First-principles data

We ran vdW-DF3-opt2 on ScMgSe2 in No. 166 and found that its unit-cell volume (hexagonal axes) is 244.0 Å³ and its number of formula units Z is 3.
When Ti6C in No. 162 is calculated with PET-OMAD-S (machine-learned potential), the unit-cell volume is 106.4 Å³, the number of atoms in the cell is 7 and the volume per atom is 15.20 Å³.
When PdPtSi2 in No. 123 is calculated with PET-OMat-S (machine-learned potential), the unit-cell volume (Z = 1) is 57.61 Å³.
We ran r2SCAN+D3(BJ) on Zr2PtS6 in P-31m and found that its unit-cell volume is 196.6 Å³ and its number of atoms in the cell is 9.
We ran AM05 on WNb in No. 221 and found that its unit-cell volume is 32.88 Å³ and its number of formula units Z is 1.
We ran DFT (LDA) on Ba3SbClBr2 in No. 123 and found that its unit-cell volume (7 atoms) is 281.1 Å³.
We ran PET-OMat-S (machine-learned potential) on MoReNi4 in C2/m and found that its unit-cell volume is 146.0 Å³ and its number of atoms in the cell is 12.
When In2CuAsSe2 in No. 119 is calculated with r2SCAN+rVV10, the unit-cell volume (Z = 2) is 306.2 Å³.
We ran hybrid DFT (HSE06) on Ca2BiSbO7 in Imma and found that its unit-cell volume (Z = 4) is 591.0 Å³.
When Mn4LaCaGe4 in No. 123 is calculated with DFT (r2SCAN) (remark: doubtful), the unit-cell volume is 197.7 Å³, the number of formula units Z is 1 and the volume per atom is 19.77 Å³.
When Rb2Ba6Sb5HO in I4/mcm is calculated with DFT (r2SCAN), the unit-cell volume is 2235 Å³ and the number of atoms in the cell is 60.
When double perovskite Sr2AlTaO6 in Fm-3m is calculated with DFT (LDA), the unit-cell volume is 456.7 Å³ and the number of formula units Z is 4.
We ran DFT-PBEsol on NiPtW2 in No. 47 and found that its unit-cell volume (4 atoms) is 56.47 Å³.
We ran r2SCAN+D3(BJ)-ATM on Cu2ZnGeS2Se2 in Fmm2 and found that its unit-cell volume is 634.7 Å³ and its number of atoms in the cell is 32.
When CV2 in No. 164 is calculated with DFT (r2SCAN), the unit-cell volume is 32.35 Å³ and the number of atoms in the cell is 3.
We ran SevenNet-l3i5 (machine-learned potential) on HfGeSi2O8 in C222 and found that its unit-cell volume is 255.4 Å³ and its number of formula units Z is 2.
We ran HISS on Sn2CuNiPd4 in No. 47 and found that its unit-cell volume is 120.2 Å³, its number of atoms in the cell is 8 and its volume per atom is 15.02 Å³.
We ran hybrid DFT (HSE06) on Ca2LiGa3Al4 in P-4m2 and found that its unit-cell volume is 201.4 Å³ and its number of formula units Z is 1.
When W2TaN3 in No. 189 is calculated with MACE-MPA-0 (machine-learned potential), the unit-cell volume (6 atoms) is 60.75 Å³.
When barium monogermanide (BaGe) in No. 63 is calculated with DFT-PBEsol, the unit-cell volume (Z = 4) is 253.8 Å³.
When B2Te5 in No. 87 is calculated with PET-OMAD-S (machine-learned potential), the unit-cell volume is 356.2 Å³ and the number of atoms in the cell is 14.
When PtFe3Si4 in No. 146 is calculated with PET-OMat-S (machine-learned potential), the unit-cell volume (hexagonal axes, Z = 3) is 284.6 Å³.
When InLa3O6 in No. 148 is calculated with HSEsol, the unit-cell volume (hexagonal axes) is 984.6 Å³, the number of formula units Z is 6 and the volume per atom is 16.41 Å³.
We ran DFT (r2SCAN) on Au3Ag5Si2 in No. 51 and found that its unit-cell volume (Z = 8) is 1437 Å³ and its volume per atom is 17.96 Å³.